At the r²SCAN level, zinc-blende GeSi (F-43m) shows a cell volume V of 170.7 Å³ and a number of formula units Z of 4.